Simulation summary

[GGA-PBE] Ni2PCl [P3m1] (remark: another spin order may be lower): net moment = 0.53 μB/formula unit
[r²SCAN+U] Mg2Fe2O5 [Cmcm]: total spin moment = 0.00 μB per formula unit
[r²SCAN+U] KMnAuCl6 [I-4]: total magnetic moment per formula unit = 0.00 μ_B
[r²SCAN] Kurrol's salt (sodium metaphosphate) [P2_1/c]: magnetic moment = 0.00 μB per formula unit
[HSEsol] InAl3N4 [Pmn21]: total moment μ_tot = 0.00 μB per formula unit
[r²SCAN] cubic antiperovskite Ni3InC: magnetic moment = 0.00 μB per formula unit
[r²SCAN] Ba8Ti3SiS16 [Cm]: total magnetic moment per formula unit = 0.00 μ_B
[PBEsol+SOC] ilmenite-type manganese metastannate (remark: not the ground state): total moment μ_tot = 5.00 μB per formula unit